| compound | symmetry | theory | result |
|---|---|---|---|
| TiNbN2 | C2/m | PBEsol | unit-cell volume (16 atoms) 158.6 Å³ |
| HfFe4P2 | P4_2/mnm | r2SCAN | unit-cell volume 177.1 Å³; number of atoms in the cell 14 |
| Li4Ti2SnSiO10 | P-4m2 | PBEsol | unit-cell volume (18 atoms) 197.2 Å³; volume per atom 10.96 Å³ |
| Cs2Cd2Br5Cl | I4/mmm | PET-OMAD-S (machine-learned potential) | unit-cell volume 643.7 Å³; number of formula units Z 2 |
| SrPdO2 | P4/mmm | HSE06 | unit-cell volume 56.20 Å³; number of formula units Z 1 |
| BaNiRuGe2 | I-4m2 | r²SCAN+rVV10 | unit-cell volume 204.4 Å³; number of atoms in the cell 10 |
| AlSn15O32 | Fmmm | PBEsol | unit-cell volume 2306 Å³; number of formula units Z 4 |
| PoSe3 | Im-3m | PBEsol | unit-cell volume 200.9 Å³; number of atoms in the cell 8 |
| zinc-blende ZnTe | - | bond-order (force field) | unit-cell volume (Z = 4) 219.1 Å³ |
| Ca2NiPt3Sn4 | P-4m2 | r2SCAN | unit-cell volume 218.0 Å³; number of atoms in the cell 10 |
| Rb2KCrO4 | P-1 | r²SCAN+U | unit-cell volume 303.4 Å³; number of formula units Z 2; volume per atom 18.96 Å³ |
| La6ScZn5 | Cmmm | r2SCAN | unit-cell volume 648.2 Å³; number of atoms in the cell 24 |
| AcAlSiH | P3m1 | r2SCAN | unit-cell volume 77.04 Å³; number of atoms in the cell 4; volume per atom 19.26 Å³ |
| Ce2N2Cl5 | Cmmm | r2SCAN | unit-cell volume 484.3 Å³; number of atoms in the cell 18 |
| PbTaNbO6 | Cm | SevenNet-l3i5 (machine-learned potential) | unit-cell volume (Z = 2) 277.1 Å³ |
| Zr2Mn | I4/mmm | LDA | unit-cell volume (6 atoms) 102.3 Å³ |